Calculated properties

Crystal	Symmetry	Case	Functional	Long-time d-shell moment in the paramagnet (maximum over sites) [μ_B]	Largest instantaneous d-shell moment m_inst [μ_B]	Quasiparticle mass enhancement
ordered Hf₀.₅Zr₀.₅RuSb	P4̄m2, tetragonal	ε_[110] = -1.2%, uniaxial	PBEsol+DMFT	0.126	1.444	1.070